Task: estimate the r2SCAN result for orthorhombic NbTaGe (Pnma, orthorhombic).
Answer: E_hull 0.0 meV/atom, atomisation energy per atom 6.56 eV/atom, N(EF) 0.34 per eV per atom, unrenormalised electronic heat capacity coefficient 2.37 mJ/(mol K²), density 11.27 g/cc and heat of formation with spin-orbit effects included -0.475 eV/atom

Task: estimate the r2SCAN result for monoclinic ZnNi4N (C2/c, monoclinic).
Answer: E_hull 60 meV/atom, atomisation energy per atom 4.23 eV/atom, N(EF) 0.57 per eV per atom, unrenormalised electronic heat capacity coefficient 8.10 mJ/(mol K²) and density 8.39 g/cc

Task: estimate the r2SCAN result for hexagonal NiCoLaH6 (P-6m2, hexagonal).
Answer: E_hull 46 meV/atom, atomisation energy per atom 3.43 eV/atom, N(EF) 0.18 per eV per atom, unrenormalised electronic heat capacity coefficient 3.87 mJ/(mol K²) and density 5.73 g/cc

Task: estimate the r2SCAN result for tetragonal WCe2N4 (I4/mmm, tetragonal).
Answer: E_hull 2 meV/atom, atomisation energy per atom 6.37 eV/atom, N(EF) 0.54 per eV per atom, unrenormalised electronic heat capacity coefficient 8.96 mJ/(mol K²), density 9.01 g/cc and heat of formation with spin-orbit effects included -1.359 eV/atom

Task: estimate the r2SCAN result for tetragonal Ag3MgSc2 (P4/mmm, tetragonal).
Answer: E_hull 16 meV/atom, atomisation energy per atom 3.31 eV/atom, N(EF) 0.69 per eV per atom, unrenormalised electronic heat capacity coefficient 9.72 mJ/(mol K²) and density 6.26 g/cc

Task: estimate the r2SCAN result for tetragonal Sn2GaMg4 (I4/mmm, tetragonal).
Answer: E_hull 153 meV/atom, atomisation energy per atom 2.39 eV/atom, N(EF) 0.25 per eV per atom, unrenormalised electronic heat capacity coefficient 4.06 mJ/(mol K²), density 4.08 g/cc and heat of formation with spin-orbit effects included -0.075 eV/atom

Q: What does r2SCAN give for monoclinic AgRuLa2 (P2/m, monoclinic)?
A: The E_hull is 42 meV/atom, the atomisation energy per atom is 4.51 eV/atom, the N(EF) is 0.59 per eV per atom, the unrenormalised electronic heat capacity coefficient is 5.60 mJ/(mol K²) and the density is 7.97 g/cc.

Q: What does r2SCAN give for rhombohedral Zn2Au4ScY (R-3m, rhombohedral)?
A: The E_hull is 58 meV/atom, the atomisation energy per atom is 3.75 eV/atom, the N(EF) is 0.44 per eV per atom, the unrenormalised electronic heat capacity coefficient is 8.32 mJ/(mol K²), the density is 11.72 g/cc and the heat of formation with spin-orbit effects included is -0.672 eV/atom.

Q: What does r2SCAN give for rhombohedral GaPd6Sc2 (R-3m, rhombohedral)?
A: The E_hull is 134 meV/atom, the atomisation energy per atom is 4.67 eV/atom, the N(EF) is 0.31 per eV per atom, the unrenormalised electronic heat capacity coefficient is 6.66 mJ/(mol K²) and the density is 8.76 g/cc.

Task: estimate the r2SCAN result for trigonal Al7Ag12Sc2 (P-3, trigonal).
Answer: E_hull 59 meV/atom, atomisation energy per atom 3.36 eV/atom, N(EF) 0.35 per eV per atom, unrenormalised electronic heat capacity coefficient 17.6 mJ/(mol K²) and density 7.25 g/cc

Task: estimate the r2SCAN result for trigonal Ga2Au2ScY (P-3m1, trigonal).
Answer: E_hull 6 meV/atom, atomisation energy per atom 4.30 eV/atom, N(EF) 0.33 per eV per atom, unrenormalised electronic heat capacity coefficient 4.74 mJ/(mol K²), density 9.45 g/cc and heat of formation with spin-orbit effects included -0.887 eV/atom

Task: estimate the r2SCAN result for orthorhombic Sn2Al2Y3 (Immm, orthorhombic).
Answer: E_hull 58 meV/atom, atomisation energy per atom 4.40 eV/atom, N(EF) 0.59 per eV per atom, unrenormalised electronic heat capacity coefficient 9.80 mJ/(mol K²), density 5.21 g/cc and heat of formation with spin-orbit effects included -0.680 eV/atom

Task: estimate the r2SCAN result for tetragonal Sn4ZnIr3Sr2 (P-4m2, tetragonal).
Answer: E_hull 78 meV/atom, atomisation energy per atom 4.41 eV/atom, N(EF) 0.61 per eV per atom, unrenormalised electronic heat capacity coefficient 14.5 mJ/(mol K²), density 9.46 g/cc and heat of formation with spin-orbit effects included -0.450 eV/atom

Q: What does r2SCAN give for La2AgAuZn4 (Amm2)?
A: The E_hull is 34 meV/atom, the atomisation energy per atom is 2.95 eV/atom, the N(EF) is 0.59 per eV per atom, the unrenormalised electronic heat capacity coefficient is 11.04 mJ/(mol K²), the density is 8.47 g/cc and the heat of formation with spin-orbit effects included is -0.459 eV/atom.

Task: estimate the r2SCAN result for monoclinic CoHfScSi2 (C2/m, monoclinic).
Answer: E_hull 3 meV/atom, atomisation energy per atom 5.72 eV/atom, N(EF) 0.41 per eV per atom, unrenormalised electronic heat capacity coefficient 4.80 mJ/(mol K²), density 7.21 g/cc and heat of formation with spin-orbit effects included -0.829 eV/atom

Q: What does r2SCAN give for rhombohedral Fe12CaB6 (R-3m, rhombohedral)?
A: The E_hull is 92 meV/atom, the atomisation energy per atom is 5.15 eV/atom, the N(EF) is 0.51 per eV per atom, the unrenormalised electronic heat capacity coefficient is 23.0 mJ/(mol K²) and the density is 6.43 g/cc.

Task: estimate the r2SCAN+rVV10 result for MnPd3Te8 (C2/m).
Answer: E_hull 18 meV/atom, atomisation energy per atom 3.42 eV/atom, N(EF) 0.48 per eV per atom, unrenormalised electronic heat capacity coefficient 13.6 mJ/(mol K²), density 7.74 g/cc and heat of formation with spin-orbit effects included -0.344 eV/atom

Task: estimate the r2SCAN result for tetragonal Ga4Sc3 (I4/mmm, tetragonal).
Answer: E_hull 56 meV/atom, atomisation energy per atom 3.96 eV/atom, N(EF) 0.60 per eV per atom, unrenormalised electronic heat capacity coefficient 9.87 mJ/(mol K²) and density 5.15 g/cc

Task: estimate the r2SCAN result for monoclinic Hf2Sc4C3S3 (C2/c, monoclinic).
Answer: E_hull 54 meV/atom, atomisation energy per atom 6.60 eV/atom, N(EF) 0.28 per eV per atom, unrenormalised electronic heat capacity coefficient 7.9 mJ/(mol K²), density 6.12 g/cc and heat of formation with spin-orbit effects included -1.552 eV/atom

Task: estimate the r2SCAN result for La7Ni16 (I-42m).
Answer: E_hull 0.0 meV/atom, atomisation energy per atom 4.71 eV/atom, N(EF) 0.56 per eV per atom, unrenormalised electronic heat capacity coefficient 30.4 mJ/(mol K²) and density 8.36 g/cc

Q: What does r2SCAN give for tetragonal Fe4Zr4Si7 (I4/mmm, tetragonal)?
A: The E_hull is 0.0 meV/atom, the N(EF) is 0.38 per eV per atom, the unrenormalised electronic heat capacity coefficient is 13.3 mJ/(mol K²) and the density is 6.06 g/cc.

Q: What does r2SCAN give for alpha-Al3Dy?
A: The E_hull is 6 meV/atom, the N(EF) is 0.23 per eV per atom, the unrenormalised electronic heat capacity coefficient is 2.20 mJ/(mol K²) and the density is 5.30 g/cc.
In the lab, Al3Dy (phase not stated) shows a density of 5.267 g/cm³ (X-ray density).

Q: What does r2SCAN+rVV10 give for monoclinic Hf3In2Se6 (C2/m, monoclinic)?
A: The E_hull is 105 meV/atom, the atomisation energy per atom is 4.94 eV/atom, the N(EF) is 0.35 per eV per atom, the unrenormalised electronic heat capacity coefficient is 9.0 mJ/(mol K²), the density is 7.24 g/cc and the heat of formation with spin-orbit effects included is -1.154 eV/atom.

Q: What does r2SCAN give for hexagonal PtCaP (P-6m2, hexagonal)?
A: The E_hull is 26 meV/atom, the atomisation energy per atom is 4.98 eV/atom, the N(EF) is 0.39 per eV per atom, the unrenormalised electronic heat capacity coefficient is 2.79 mJ/(mol K²), the density is 7.40 g/cc and the heat of formation with spin-orbit effects included is -1.244 eV/atom.

Q: What does r2SCAN give for V6NiSb (Pm-3)?
A: The E_hull is 99 meV/atom, the atomisation energy per atom is 4.53 eV/atom, the N(EF) is 0.81 per eV per atom, the unrenormalised electronic heat capacity coefficient is 15.20 mJ/(mol K²), the density is 7.32 g/cc and the heat of formation with spin-orbit effects included is -0.124 eV/atom.

Task: estimate the r2SCAN result for orthorhombic NiCoV (Cmcm, orthorhombic).
Answer: E_hull 42 meV/atom, atomisation energy per atom 4.81 eV/atom, N(EF) 0.45 per eV per atom, unrenormalised electronic heat capacity coefficient 3.21 mJ/(mol K²) and density 8.24 g/cc

Q: What does r2SCAN give for orthorhombic Ga2ZnAgMg (Cmcm, orthorhombic)?
A: The E_hull is 99 meV/atom, the atomisation energy per atom is 2.36 eV/atom, the N(EF) is 0.27 per eV per atom, the unrenormalised electronic heat capacity coefficient is 3.15 mJ/(mol K²) and the density is 6.41 g/cc.

Q: What does r2SCAN+rVV10 give for monoclinic Sn4USe7 (Cm, monoclinic)?
A: The E_hull is 48 meV/atom, the atomisation energy per atom is 3.91 eV/atom, the N(EF) is 0.31 per eV per atom, the unrenormalised electronic heat capacity coefficient is 8.9 mJ/(mol K²), the density is 6.12 g/cc and the heat of formation with spin-orbit effects included is -0.678 eV/atom.

Task: estimate the r2SCAN result for Ni5Ag3 (Cmmm).
Answer: E_hull 317 meV/atom, atomisation energy per atom 3.67 eV/atom, N(EF) 0.82 per eV per atom, unrenormalised electronic heat capacity coefficient 15.44 mJ/(mol K²) and density 9.86 g/cc

Task: estimate the r2SCAN result for NbPd4Pt2 (P1).
Answer: E_hull 95 meV/atom, atomisation energy per atom 5.21 eV/atom, N(EF) 0.60 per eV per atom, unrenormalised electronic heat capacity coefficient 9.87 mJ/(mol K²), density 13.99 g/cc and heat of formation with spin-orbit effects included -0.317 eV/atom

Task: estimate the r2SCAN result for Y6Rh2C (P21/c).
Answer: E_hull 23 meV/atom, atomisation energy per atom 5.36 eV/atom, N(EF) 0.65 per eV per atom, unrenormalised electronic heat capacity coefficient 13.77 mJ/(mol K²) and density 5.70 g/cc

Q: What does r2SCAN give for tetragonal Ga8CuSc2 (P4/mmm, tetragonal)?
A: The E_hull is 18 meV/atom, the atomisation energy per atom is 3.53 eV/atom, the N(EF) is 0.34 per eV per atom, the unrenormalised electronic heat capacity coefficient is 8.9 mJ/(mol K²) and the density is 6.42 g/cc.